Simulation summary

- Ba₂ZnUO₆ (Fm3̄m, no. 225): HSE06 cell volume V (40 atoms) 590.8 Å³
- LiV₅Cu₆O₁₂ (C2, no. 5): PBE+U conventional cell volume 507.8 Å³, number of atoms in the cell 48